Q: What does DFT (r2SCAN) give for Sr2(CN2)Cl2 in C2/m (at 600 kelvin)?
A: The intragrain lattice thermal conductivity along b for a grain size of 100 nm is 1.7 W m⁻¹ K⁻¹.

Q: What does r2SCAN with HSE06 band edges give for WSi2/AlN(10-10) (remark: this method failed its lab check)?
A: The n-type barrier height is 2.20 eV and the p-type barrier height is 3.41 eV.

Task: estimate the DFT (r2SCAN) result for defect chalcopyrite zinc thiogallate in I-4.
Answer: average volume per atom 21.0 A^3/atom

Q: What does r2SCAN+rVV10 give for amorphous Si70N30 at 2.320 g/cm³ (remark: a learned potential made the glass; this method failed its lab check; its conductivities tend to be low)?
A: The Allen–Feldman (AF) thermal conductivity at T = 300 K is 0.780 W m⁻¹ K⁻¹ and the thermal diffusivity at 300 K is 0.461 mm²/s.

Q: What does r2SCAN+rVV10 give for PrSbTe in P4/nmm?
A: The density ρ is 7.15 g cm⁻³.

Task: estimate the HSE06 + SOC result for electron transport in KLiSi2O5 in P2_1.
Answer: Seebeck coefficient (1e+18 cm⁻³ doping, 300 K) -405 uV/K, Seebeck coefficient (1e+19 cm⁻³ doping, 300 K) -214 uV/K and Seebeck coefficient (1e+20 cm⁻³ doping, 300 K) -69 uV/K

Task: estimate the DFT (r2SCAN) result for D019 MoCo3 in P63/mmc (at 300 K).
Answer: cubic force at classical thermal amplitudes (% of harmonic) 13, four-phonon scattering as a percentage of all scattering of heat-carrying phonons 9 and coherence contribution to lattice thermal conductivity in percent 1

Q: What does r2SCAN+D3(BJ) give for V2CdCl6 (vanadium cadmium chloride) in C2/m (remark: not the ground state; without LO-TO splitting)?
A: The top zone-centre optical mode is 288 cm-1.

Task: estimate the r2SCAN+rVV10 result for Mg2CoSe3 in P-3m1.
Answer: calculated smallest direct gap 1.04 eV

Q: What does r2SCAN+rVV10 give for Imm2 Cu2GeTe3(121) on P42/mnm MoO2(101)?
A: The ideal work of separation (W_sep) is 1.04 J/m^2 and the minimum distance across the interface d_min is 2.64 angstrom.

Q: What does DFT (r2SCAN) give for intermetallic LaMnGa4 in Pmma?
A: The DOS at EF is 0.34 per eV per atom.

Task: estimate the DFT (r2SCAN) result for Ca4OCl6 in P6_3mc (at 300 kelvin).
Answer: frequency at which the normalised accumulated lattice thermal conductivity reaches 50% 43 cm-1 and frequency at which the normalised accumulated lattice thermal conductivity reaches 90% 194 cm-1

Task: estimate the r2SCAN+rVV10 result for Ba2BeNpS5 (barium beryllium neptunium sulfide) in Cmc2_1.
Answer: separation of the two highest valence bands in the VBM spin channel 0.00 eV

Task: estimate the DFT (r2SCAN) result for Am2Zr7O16 (americium zirconium oxide) in R-3.
Answer: E above hull 1 meV atom⁻¹, cohesive energy 7.22 eV atom⁻¹, density ρ 7.19 g cm⁻³ and E_form (SOC) -3.612 eV atom⁻¹

Task: estimate the r2SCAN+rVV10 with HSE06 band edges result for the point defect Mg_In in Li2In2SiSe6 in Cc (Wyckoff site 4a, x = 0.02, y = 0.4, z = 0.31).
Answer: ZPL energy for electron capture by the 0 charge state 1.84 eV, lattice relaxation energy for electron capture by the 0 charge state 0.74 eV, average phonon energy ⟨ħω⟩ for electron trapping at a defect of charge 0 26 meV, S (Huang–Rhys, lower bound) for e⁻ capture at q = 0 28.4, classical energy barrier to non-radiative electron capture by the defect in charge state 0 0.40 eV and vertical emission energy for radiative electron capture by the 0 state 1.10 eV

Q: What does HSE06 + SOC give for P2TeSe6 in R3?
A: The undoped thermopower S at 900 K with relaxation time inversely proportional to the DOS is 335 uV/K.

Task: estimate the r2SCAN shifted to the HSE06 gap result for Li3PbF7 in Cm.
Answer: E_onset (direct absorption, α = 1/μm) 5.15 eV, calculated absorption onset relative to the band gap 0.26 eV, E_onset (direct absorption, α = 10/μm) 5.58 eV, linear absorption coefficient (direct transitions, 589 nm) 0.00 per μm and ideal solar cell efficiency for a 0.5 μm thick absorber with direct absorption only 0.0 %

Q: What does DFT (r2SCAN) give for Ba4Ru2WO12 (barium ruthenium tungsten oxide) in R3m?
A: The mean net atomic charge of Ba from Bader analysis is 1.62 e, the mean net atomic charge of Ru from Bader analysis is 2.05 e, the mean net atomic charge of W from Bader analysis is 3.04 e and the mean net atomic charge of O from Bader analysis is -1.14 e.

Task: estimate the DFT (r2SCAN) result for neodymium gallium borate in R32.
Answer: ε_inf 3.37, index of refraction (n) 1.83, optical anisotropy Δn 0.084, reflectance in the transparent region below the gap 0.087, electronic part of the polarisability (αel) 20.6 Å³ per formula unit and frequency of the highest polar LO mode 1446 cm-1

Task: estimate the r2SCAN+rVV10 with HSE06 band edges result for the point defect V_Se in ordered WSe0.5S1.5 in Pm.
Answer: emission FWHM at 300 K for hole capture in charge state -1 0.17 eV

Task: estimate the DFT (r2SCAN) result for intermetallic HfCu3 in Pmmn.
Answer: real permittivity ε′ at 633 nm 1.0 and absorptive part ε2 of the complex permittivity for 633 nm light 15

Q: What does DFT (r2SCAN) give for ordered Sr1.5Ca0.5PuN3 in C2/m?
A: The μ_Pu is 2.87 μB.

Q: What does rVV10 give for NaMnF3 in Pnma?
A: The ΔHf is -2.63 eV atom⁻¹.

Q: What does r2SCAN shifted to the HSE06 gap give for Ba2Pu3O8 (barium plutonium oxide) in C2/m?
A: The calculated absorption onset relative to the band gap is 0.04 eV, the E_onset (direct absorption, α = 10/μm) is 2.99 eV, the linear absorption coefficient (direct transitions, 589 nm) is 0.00 per μm and the ideal solar cell efficiency for a 0.5 μm thick absorber with direct absorption only is 9.2 %.